Simulation summary

cubic AgCl₆Cs₂In
functional: r2SCAN+rVV10
heat capacity at 50 K and constant volume: 127 J/(mol K)
heat capacity at 100 K and constant volume: 193 J/(mol K)
heat capacity at 200 K and constant volume: 231 J/(mol K)
heat capacity at 298 K and constant volume: 241 J/(mol K)
heat capacity at 600 K and constant volume: 247 J/(mol K)
heat capacity at 1000 K and constant volume: 249 J/(mol K)

As₄CaMg₅ (P3̄m1)
functional: DFT-r2SCAN
min. optical phonon freq. at Γ (imag. as negative): 63.23 cm⁻¹
average linear CTE at 300 K: 15.48 10⁻⁶/K
average Grüneisen parameter at 300 K: 1.532
isobaric heat capacity at 300 K: 235.7 J/(mol K)
entropy at 298.15 K: 312.2 J/(mol K)

TiZr2N3 (P63/mmc)
functional: PBEsol+DMFT
electronic specific heat coefficient Cel/T: 7.632 mJ/(mol K²)

BiSb₃Te₄Y₈ (R3̄m)
functional: r2SCAN+rVV10
E_hull: 3 meV/atom
cohesion energy: 4.97 eV atom⁻¹
D(EF): 0.38 per eV per atom
γ_bare: 14.4 mJ/(mol K²)
mass density: 6.33 g/cc
formation energy per atom including spin-orbit coupling: -1.479 eV atom⁻¹